Calculated properties

PtCuSi [Pnma]; r2SCAN; net magnetization 0.00 μ_B/atom
tetragonal Bi2Th3O7Se2 [#129]; r²SCAN+rVV10; calculated direct band gap 1.05 eV
trigonal Th2CCl2 [#164]; r²SCAN+rVV10; ρ_calc 7.51 g cm⁻³; formation energy ΔEcp relative to the most competing phases -82 meV per atom; E_coh 6.32 eV/atom; DOS(EF) 0.24 per eV per atom
tetragonal SrRh6As4 [#139]; the RPA on formation and cohesion (on PBEsol's orbitals) (remark: from grey As); RPA formation energy -0.62 eV/atom
orthorhombic Bi2MoO5Br2 [#38]; r²SCAN+rVV10; E_form -1.52 eV/atom
orthorhombic LiFeF4 [#65]; HSE06; net magnetization 0.00 μ_B/atom
hexagonal KCuSe [#194]; r²SCAN, of the electrons alone, at long wavelengths; birefringence 0.895
tetragonal TbAgTe2 [#113]; HSE06 (remark: 4f levels left out); calculated direct band gap 1.52 eV